Simulation summary

Task: estimate the PBEsol+U result for tetragonal perovskite BaTiO3 (remark: doubtful).
Answer: volume of the conventional unit cell (Z = 1) 63.82 Å³ and volume per atom 12.76 Å³

Task: estimate the DFT-r2SCAN result for orthorhombic Ge1 S1 Sr1 Te1 (space group Pmn2_1).
Answer: cell volume 224.6 Å³, number of atoms in the cell 8 and volume per atom 28.08 Å³

Task: estimate the DFT-PBEsol result for monoclinic Ag1 La2 Ru1 (space group P2_1/m).
Answer: unit-cell volume (Z = 2) 201.3 Å³ and volume per atom 25.16 Å³

Task: estimate the BEEF-vdW result for zincblende BSb.
Answer: cell volume 148.5 Å³, number of formula units Z 4 and volume per atom 18.56 Å³

Task: estimate the DFT-r2SCAN result for ZrCuGaSe3 (space group Cmcm).
Answer: conventional cell volume (Z = 4) 530.5 Å³

Task: estimate the mBEEF result for tetragonal N1 V2 (space group P4_2/mnm).
Answer: cell volume 63.40 Å³, number of formula units Z 2 and volume per atom 10.57 Å³

Task: estimate the r2SCAN+D3(BJ) result for monoclinic C10H4Br2N4S4 (space group P2_1/c).
Answer: volume of the unit cell (Z = 2) 719.3 Å³

Q: What does DFT-r2SCAN give for Ce2PrPm3N6 (space group C2/m)?
A: The unit cell volume (24 atoms) is 398.9 Å³ and the volume per atom is 16.62 Å³.

Task: estimate the DFT-r2SCAN result for full-Heusler ScNi2In.
Answer: conventional cell volume (16 atoms) 241.6 Å³

Q: What does DFT-PBEsol give for orthorhombic Al2 Ga3 P4 Sb1 (space group Imm2)?
A: The volume of the conventional unit cell is 435.8 Å³ and the number of formula units Z is 2.

Q: What does PET-OMat-S (machine-learned potential) give for cubic Al2 Li1 Pd1 (space group Fm-3m)?
A: The volume of the unit cell (16 atoms) is 227.3 Å³ and the volume per atom is 14.20 Å³.

Task: estimate the SevenNet-0 (machine-learned potential) result for tetragonal Al3 Co1 Ni1 Pt1 (space group P4mm).
Answer: volume of the unit cell 77.09 Å³ and number of formula units Z 1

Task: estimate the MACE-MPA-0 (machine-learned potential) result for Ba2ZnWO6 (space group Fm-3m).
Answer: volume of the unit cell (40 atoms) 563.2 Å³

Task: estimate the rev-vdW-DF2 result for tetragonal Cl2 Co1 O2 Pb2 (space group I4/mmm).
Answer: volume of the conventional unit cell 252.8 Å³, number of formula units Z 2 and volume per atom 18.06 Å³

Q: What does DFT-r2SCAN give for hexagonal Laves phase HfCr2?
A: The unit cell volume is 175.7 Å³, the number of formula units Z is 4 and the volume per atom is 14.64 Å³.

Task: estimate the DFT-r2SCAN result for orthorhombic Sb2 Tl1 (space group Imma).
Answer: unit cell volume (12 atoms) 381.2 Å³

Q: What does r2SCAN+rVV10 give for ZnIn2SnO6 (space group R3)?
A: The unit cell volume (hexagonal axes) is 358.2 Å³, the number of atoms in the cell is 30 and the volume per atom is 11.94 Å³.

Task: estimate the DFT-PBEsol result for tetragonal Pd1 Sb2 Y1 (space group P4/nmm).
Answer: conventional cell volume 180.8 Å³ and number of formula units Z 2

Q: What does DFT-r2SCAN give for Ni3In2Se2 shandite?
A: The unit-cell volume (hexagonal axes, 21 atoms) is 360.6 Å³.

Q: What does DFT-r2SCAN give for orthorhombic B4 Mg1 (space group Imma)?
A: The unit cell volume (20 atoms) is 170.2 Å³.

Q: What does PET-OMAD-S (machine-learned potential) give for tetragonal B1 Ca1 N1 Pt1 (space group P4/nmm)?
A: The unit cell volume (8 atoms) is 106.5 Å³.

Task: estimate the r2SCAN+rVV10 result for cubic B1 Pd3 Y1 (space group Pm-3m).
Answer: cell volume V 78.15 Å³, number of formula units Z 1 and volume per atom 15.63 Å³

Task: estimate the DFT-PBEsol result for bcc V.
Answer: conventional cell volume 25.91 Å³ and number of atoms in the cell 2

Task: estimate the DFT (LDA) result for monoclinic Ag2 Ga2 S1 Se3 (space group C2).
Answer: volume of the conventional unit cell 364.7 Å³ and number of formula units Z 2

Q: What does PET-MAD-S 1.6 (machine-learned potential) give for tetragonal C1 Hf1 N2 Nb2 (space group I4/mmm)?
A: The unit cell volume (Z = 2) is 135.6 Å³ and the volume per atom is 11.30 Å³.

Task: estimate the DFT-PBE result for trigonal C1 Ge1 Si2 (space group P3m1).
Answer: unit-cell volume (8 atoms) 123.8 Å³

Task: estimate the DFT-r2SCAN result for tetragonal In1 Ni2 Sc2 (space group P4/mbm).
Answer: unit cell volume 168.8 Å³, number of atoms in the cell 10 and volume per atom 16.88 Å³

Q: What does DFT-PBEsol give for BaSrHf2Pt4Bi4 (space group R3m)?
A: The conventional cell volume (hexagonal axes) is 938.5 Å³ and the number of formula units Z is 3.

Task: estimate the PET-OMAD-S+D3(BJ) (machine-learned potential) result for Te2As2Se (space group C2/m).
Answer: cell volume 241.0 Å³ and number of formula units Z 2

Q: What does DFT-PBEsol give for tetragonal H4 K4 Ni1 Pt1 (space group P4/mmm)?
A: The volume of the conventional unit cell (10 atoms) is 194.0 Å³.

Q: What does r2SCAN+rVV10 give for orthorhombic I5 K2 N1 O1 Ru1 (space group Pnma)?
A: The unit cell volume is 1305 Å³, the number of formula units Z is 4 and the volume per atom is 32.62 Å³.

Task: estimate the PET-OMat-S (machine-learned potential) result for Ti4VFe5 (space group P4/mmm).
Answer: unit cell volume (10 atoms) 126.8 Å³